PBEsol run on tetragonal Mg2Sc2Cu (No. 139) finished: unit cell volume = 203.0 Å³, number of formula units Z = 2
PBEsol run on orthorhombic ZrCo7Si8 (No. 47) finished: unit cell volume (Z = 1) = 184.0 Å³, volume per atom = 11.50 Å³
r2SCAN+U run on layered LiFeO2 finished: unit cell volume (hexagonal axes) = 109.8 Å³, number of formula units Z = 3, volume per atom = 9.150 Å³
PBE run on Ru2CTe (Pmn21) finished: unit cell volume (Z = 2) = 125.2 Å³
PBEsol run on tetragonal Sr2La4Pd3Pt3 (No. 139) finished: unit cell volume = 574.9 Å³, number of atoms in the cell = 24
PBEsol run on hexagonal YNi6P4 (No. 187) finished: unit cell volume = 131.7 Å³, number of formula units Z = 1, volume per atom = 11.98 Å³
MACE-MPA-0 (machine-learned potential) run on tetragonal AlGaPAs (No. 119) finished: unit cell volume = 281.4 Å³, number of formula units Z = 4
r²SCAN run on RbSbTeO6 (Imma) finished: unit cell volume = 527.4 Å³, number of atoms in the cell = 36